First-principles data

RbHBrI (space group Pm, No. 6), same cell size and shape as CsHBrI | MS0 (remark: doubtful: it relaxed to a cell whose proportions differ from the given one's by over 8%) | calculated minimum direct band gap 4.199 eV